First-principles data

P2 Rb2 S6 in Immm, No. 71 / r²SCAN+rVV10 and r²SCAN / effective LO phonon energy ħω_LO: 23 meV
B1 Br1 Mg2 N2 in C2/c, No. 15, at 8 GPa / DFT (PBEsol) / lowest optical-branch frequency at the BZ center (negative for an imaginary mode): 77.10 1/cm / average high-frequency dielectric constant: 4.093 / mean long-wavelength refractive index: 2.023
Cd2 Ge1 P4 Si1 in I-4, No. 82, Ge–Si antisite pair, charge: 0 / r2SCAN meta-GGA / antisite pair formation energy (nearby sites): 0.03 eV
Fdd2 Ba3P4(110) on F-43m GaSb(110), fit 2 / r²SCAN+rVV10 / work of separation per unit area: 0.675 J/m^2 / minimum distance across the interface d_min: 2.35 Å / dipole-induced potential shift at the interface: -1.83 eV
carbon ditelluride (CTe2) in Pbcn, No. 60, at 2 GPa / optB86b-vdW / calculated min. direct gap: 0.430 eV
junction between BaZrxTi1−xO3 (x = 0.75) and YScO3 (substrate: PrScO3(001)) / a dielectric-dependent hybrid with spin–orbit coupling (remark: this method failed a lab check: barrier for electrons) / conduction band step from BaZr0.75Ti0.25O3 to YScO3: 2.097 eV
C13H13BrN2O3 in P-1 / r²SCAN+rVV10 / average volume of carbon atoms by Bader partitioning: 9.1 Å^3 / average volume of hydrogen atoms by Bader partitioning: 6.2 Å^3 / average volume of oxygen atoms by Bader partitioning: 15.1 Å^3 / average volume of nitrogen atoms by Bader partitioning: 13.3 Å^3 / average volume of bromine atoms by Bader partitioning: 36.0 Å^3
Cr1 N5 Nb4 in I4/m, No. 87, (100) face, 3.4 Å film / r2SCAN meta-GGA / WF: 2.94 eV